## Ba2SrMnO6 in Fm-3m
DFT (r2SCAN) results
volume of the unit cell: 602.9 Å³
number of atoms in the cell: 40

## Co1 Sn15 Te16 in P1
r2SCAN+rVV10 results
cell volume (Z = 2): 2002 Å³

## In4AlAs5 in I-4
DFT (r2SCAN) results
volume of the unit cell: 544.3 Å³
number of formula units Z: 2
volume per atom: 27.22 Å³

## Cd1 Pb5 Se3 Te3 in P3m1
PET-MAD-S 1.6 (machine-learned potential) results
unit-cell volume (12 atoms): 373.0 Å³

## Li2Al3Si in P-4m2
DFT (r2SCAN) results
volume of the conventional unit cell: 111.0 Å³
number of atoms in the cell: 6

## calcium hydroxybromide in C2/m
r2SCAN+rVV10 results
conventional cell volume: 283.2 Å³
number of formula units Z: 4

## tetragonal barium tungsten oxide
DFT (r2SCAN) results
unit cell volume: 403.9 Å³
number of formula units Z: 4

## L21-TiNi2Al
MACE-MPA-0 (machine-learned potential) results
volume of the conventional unit cell: 203.4 Å³
number of formula units Z: 4
volume per atom: 12.71 Å³

## lonsdaleite germanium
DFT (PBEsol) results
conventional cell volume (4 atoms): 91.86 Å³

## Fe2AlB2 in P4/mbm
DFT (r2SCAN) results
conventional cell volume (Z = 2): 88.00 Å³

## Cs1 Li1 O2 Zn1 in C2/c
DFT (r2SCAN) results
conventional cell volume: 293.6 Å³
number of atoms in the cell: 20

## Bi1 Na1 Se2 in R-3m
DFT (r2SCAN) results
unit cell volume (hexagonal axes): 322.8 Å³
number of formula units Z: 3

## CdCl2-type nickel dichloride
DFT-LDA results
cell volume (hexagonal axes): 162.3 Å³
number of formula units Z: 3

## Au1 Cu1 Ni4 Sn2 in Amm2
DFT-LDA results
unit-cell volume (16 atoms): 212.2 Å³

## Cr1 La2 O2 Se2 in P-1
DFT (r2SCAN) results
cell volume (7 atoms): 141.1 Å³
volume per atom: 20.16 Å³

## Ge3 Si2 Sn3 in Cm
DFT (PBEsol) results
conventional cell volume (16 atoms): 417.1 Å³

## Li1 Na1 O4 W1 in I-4
DFT (PBEsol) results
cell volume V (14 atoms): 227.9 Å³

## Cr4 K1 P4 Sr2 in P4mm
r2SCAN+rVV10 results
unit-cell volume: 495.9 Å³
number of formula units Z: 2

## CsSc3O5 in P21/m
DFT (r2SCAN) results
unit cell volume: 282.1 Å³
number of atoms in the cell: 18

## Sc6IrTeSe in P-62c
DFT (PBEsol) results
cell volume: 368.0 Å³
number of atoms in the cell: 18

## Si2 Ti5 Zn1 in I4/mmm
PET-OMAD-S (machine-learned potential) results
volume of the unit cell: 237.0 Å³
number of formula units Z: 2

## Mg1 Sr2 in P4/mmm
DFT (r2SCAN) results
unit cell volume (Z = 2): 261.1 Å³

## Cd4 S3 Te1 in P-43m
DFT (PBE) results
unit cell volume: 230.3 Å³
number of formula units Z: 1

## As2 K2 Pt1 in Cmcm
HSEsol results
cell volume: 549.4 Å³
number of atoms in the cell: 20

## Ag1 Ca1 H4 Rb1 in I4mm
OFR2 results
cell volume: 252.6 Å³
number of atoms in the cell: 14

## spherocobaltite (cobaltous carbonate)
DFT (r2SCAN) results
unit cell volume (hexagonal axes, Z = 6): 277.5 Å³
volume per atom: 9.250 Å³

## C1 Ru6 Ta2 in Fm-3m
DFT (r2SCAN) results
unit cell volume (Z = 4): 487.8 Å³

## Nb1 S4 W2 in C2/m
DFT (PBEsol) results
conventional cell volume (Z = 2): 225.1 Å³

## Fe3 Pd3 Pt2 in R-3m
DFT (r2SCAN) results
remark: not the ground state
volume of the conventional unit cell (hexagonal axes, 24 atoms): 343.8 Å³

## CoCu4In in F-43m
DFT (PBEsol) results
cell volume V (24 atoms): 308.4 Å³

## Ca1 La5 S8 in I-4
DFT (r2SCAN) results
volume of the unit cell (28 atoms): 666.7 Å³

## Al1 C14 Cr3 Mg14 O48 in R3
DFT (r2SCAN) results
unit cell volume (hexagonal axes): 2256 Å³
number of atoms in the cell: 240